formula  symmetry  theory  remark  result
CuPt-type InAlP2  -  PET-OMAD-S (machine-learned potential)  -  unit cell volume (hexagonal axes) 273.9 Å³; number of formula units Z 3; volume per atom 22.82 Å³
Te2MoO9  P4/mmm, #123  LDA  -  cell volume (Z = 1) 161.2 Å³; volume per atom 13.43 Å³
Pt2Bi2Te  P21/m, #11  r²SCAN+rVV10  -  cell volume (Z = 2) 252.7 Å³
SrSnP2O8  P-3, #147  r2SCAN  -  unit cell volume 153.4 Å³; number of formula units Z 1; volume per atom 12.78 Å³
FeSiB  C2/m  r2SCAN  -  volume of the unit cell 119.9 Å³; number of atoms in the cell 12; volume per atom 9.990 Å³
NbFeSb half-Heusler  -  PET-OMat-S (machine-learned potential)  -  unit cell volume (Z = 4) 211.9 Å³
Hf2TiZrS8  P2/m, #10  LDA  -  conventional cell volume 238.6 Å³; number of formula units Z 1; volume per atom 19.88 Å³
ZrCuGaAl  Pmmm, #47  PBEsol  -  unit cell volume 63.25 Å³; number of formula units Z 1
CsRbHfCl4Br2  I-4m2, #119  HSE06  -  unit-cell volume (Z = 2) 615.5 Å³
Ra2CoMoO6  Fm-3m, #225  r²SCAN+U  -  unit cell volume (Z = 4) 556.8 Å³
Mg5PdSi  P4/mmm  r2SCAN  -  cell volume V (Z = 1) 134.8 Å³
YHOS  P21/m, #11  r2SCAN  -  volume of the conventional unit cell 123.8 Å³; number of atoms in the cell 8
MnP-type PdSn  -  r2SCAN  -  cell volume V (8 atoms) 155.8 Å³
C2H8ClNOGe  P-1, #2  rVV10  -  cell volume 303.9 Å³; number of atoms in the cell 28; volume per atom 10.85 Å³
KRuOCl4  C2/m, #12  rev-vdW-DF2  doubtful: it relaxed to a cell whose proportions differ from the given one's by over 8%  unit-cell volume (14 atoms) 303.1 Å³
LiC2O2  C2/m, #12  r2SCAN  -  conventional cell volume 219.4 Å³; number of atoms in the cell 20; volume per atom 10.97 Å³
Cs3RbNa4Se2Te2  I4mm  LDA  -  cell volume V 800.9 Å³; number of atoms in the cell 24
BaSrScSbO6  Cm, #8  HSE06  -  conventional cell volume 268.3 Å³; number of atoms in the cell 20; volume per atom 13.41 Å³
Ni2PtCu4Al3  P3m1, #156  r2SCAN  -  volume of the unit cell 138.4 Å³; number of atoms in the cell 10
Cs2K2BeAs2  R-3m  HISS  -  unit-cell volume (hexagonal axes, Z = 3) 824.1 Å³
LaRu2Ga3  P6/mmm  PBEsol  -  volume of the conventional unit cell (6 atoms) 104.9 Å³
La3Ga2  I4/mmm, #139  HSEsol  -  unit cell volume 282.5 Å³; number of atoms in the cell 10
La3ZrP5  P63/mcm, #193  r2SCAN  -  cell volume V 404.6 Å³; number of formula units Z 2; volume per atom 22.48 Å³
In4PAs3  Pmm2  AM05  -  volume of the unit cell 223.9 Å³; number of formula units Z 1
TbAuGe2  Immm, #71  r2SCAN  -  cell volume V (Z = 8) 656.6 Å³
PbO2  Pnnm, #58  SevenNet-l3i5 (machine-learned potential)  -  unit cell volume 87.99 Å³; number of formula units Z 2
Nb  Im-3m, #229  PBE  -  unit cell volume (2 atoms) 36.63 Å³
PbAt2  P63mc  LDA  -  unit cell volume 249.3 Å³; number of atoms in the cell 6
PdTeSe  P213, #198  PBEsol  -  cell volume 257.1 Å³; number of formula units Z 4
TiNbCN  R3m, #160  r2SCAN  -  unit cell volume (hexagonal axes, 12 atoms) 125.4 Å³; volume per atom 10.45 Å³
MgZn2WAs4  I-42m, #121  HISS  -  unit cell volume (Z = 2) 380.6 Å³
SrCaAl2  Amm2, #38  mBEEF  doubtful: it relaxed to a cell whose proportions differ from the given one's by over 8%  unit cell volume 246.6 Å³; number of formula units Z 2